{"compound": "B2 rhodium aluminide", "method": "PET-MAD-S 1.6 (machine-learned potential)", "volume of the conventional unit cell [Å³]": 26.48, "number of formula units Z": 1, "volume per atom [Å³]": 13.24}
{"compound": "Ga3AlO6", "space_group": "R-3", "method": "HSE06", "unit cell volume (hexagonal axes, 60 atoms) [Å³]": 575.8, "volume per atom [Å³]": 9.596}
{"compound": "Ag2ZnSiTe4", "space_group": "I-42m", "method": "r²SCAN", "unit-cell volume (Z = 2) [Å³]": 479.2, "volume per atom [Å³]": 29.95}
{"compound": "AuCu3-type Ga3Sc", "method": "PBE", "cell volume (4 atoms) [Å³]": 70.14}
{"compound": "CsLaPb2O6", "space_group": "P4/mmm", "method": "SevenNet-0 (machine-learned potential)", "cell volume V [Å³]": 161.5, "number of formula units Z": 1, "volume per atom [Å³]": 16.15}
{"compound": "Cd2SO", "space_group": "No. 8", "method": "PBEsol", "cell volume (Z = 4) [Å³]": 317.7, "volume per atom [Å³]": 19.85}
{"compound": "Cs2SiP2", "space_group": "No. 72", "method": "r²SCAN", "volume of the unit cell (Z = 4) [Å³]": 668.6}
{"compound": "Y3FeO6", "space_group": "R3", "method": "r²SCAN", "unit-cell volume (hexagonal axes) [Å³]": 398.7, "number of atoms in the cell": 30}
{"compound": "W2SeSO8", "space_group": "Cm", "method": "r²SCAN", "cell volume (Z = 2) [Å³]": 319.0, "volume per atom [Å³]": 13.29}
{"compound": "Mg2BaGe2", "space_group": "No. 139", "method": "r²SCAN", "unit cell volume (10 atoms) [Å³]": 247.2}
{"compound": "Pb3Mg4Cs4", "space_group": "No. 139", "method": "r²SCAN", "unit cell volume [Å³]": 1008, "number of atoms in the cell": 22}
{"compound": "Li2PbMgO4", "space_group": "I-4m2", "method": "r²SCAN", "cell volume V [Å³]": 166.2, "number of formula units Z": 2}
{"compound": "Cd3HgS4", "space_group": "P-43m", "method": "r2SCAN+D3(BJ)", "unit cell volume (8 atoms) [Å³]": 201.2}
{"compound": "SnSiO4", "space_group": "C2221", "method": "PBEsol", "remark": "doubtful", "unit cell volume (24 atoms) [Å³]": 382.0}
{"compound": "HgCd2H6", "space_group": "No. 71", "method": "LDA", "unit cell volume (18 atoms) [Å³]": 199.4, "volume per atom [Å³]": 11.08}
{"compound": "NbTa2AsO10", "space_group": "No. 6", "method": "PET-OMat-S (machine-learned potential)", "conventional cell volume (14 atoms) [Å³]": 192.5, "volume per atom [Å³]": 13.75}
{"compound": "famatinite In0.25Ga0.75As", "method": "PBEsol", "volume of the unit cell [Å³]": 383.0, "number of atoms in the cell": 16}
{"compound": "Ni4CdSc", "space_group": "No. 216", "method": "PBEsol", "unit cell volume [Å³]": 311.6, "number of formula units Z": 4}
{"compound": "BaTl4Se3", "space_group": "No. 140", "method": "HSE06+D3", "volume of the unit cell (Z = 4) [Å³]": 930.2}
{"compound": "Ti2HfGeO8", "space_group": "No. 71", "method": "PET-MAD-S 1.6+D3(BJ) (machine-learned potential)", "cell volume V [Å³]": 254.2, "number of atoms in the cell": 24}
{"compound": "PtZn2O4", "space_group": "No. 91", "method": "HSE06", "volume of the conventional unit cell [Å³]": 311.6, "number of formula units Z": 4, "volume per atom [Å³]": 11.13}
{"compound": "Zn8In3Ga5O20", "space_group": "P1", "method": "r²SCAN", "conventional cell volume [Å³]": 416.9, "number of atoms in the cell": 36}
{"compound": "AlZn6Ta", "space_group": "No. 123", "method": "r2SCAN+SOC", "conventional cell volume [Å³]": 117.3, "number of atoms in the cell": 8}
{"compound": "Cr3V3B4", "space_group": "No. 38", "method": "r²SCAN", "unit cell volume (20 atoms) [Å³]": 185.2}
{"compound": "calcium zirconium oxide", "space_group": "No. 167", "method": "TM", "cell volume V (hexagonal axes, Z = 6) [Å³]": 397.0}
{"compound": "ZrTi3Ge4Si4", "space_group": "C222", "method": "PBEsol", "unit cell volume [Å³]": 365.6, "number of formula units Z": 2, "volume per atom [Å³]": 15.23}
{"compound": "Sr7Nb2O12", "space_group": "R32", "method": "r²SCAN", "unit cell volume (hexagonal axes, 63 atoms) [Å³]": 978.4, "volume per atom [Å³]": 15.53}
{"compound": "La2MoWN6", "space_group": "Pm", "method": "SevenNet-l3i5 (machine-learned potential)", "remark": "doubtful", "volume of the conventional unit cell (10 atoms) [Å³]": 135.7}
{"compound": "Cs5GeSb2As", "space_group": "No. 62", "method": "HSE06", "conventional cell volume [Å³]": 1605, "number of atoms in the cell": 36}
{"compound": "In3Ag2Y2", "space_group": "No. 12", "method": "r²SCAN", "cell volume (14 atoms) [Å³]": 328.1}
{"compound": "Tl2Al2SSe3", "space_group": "No. 156", "method": "WC", "cell volume V [Å³]": 178.9, "number of atoms in the cell": 8, "volume per atom [Å³]": 22.37}
{"compound": "Cu2Y7Te2", "space_group": "No. 44", "method": "r²SCAN", "unit-cell volume (Z = 2) [Å³]": 600.4, "volume per atom [Å³]": 27.29}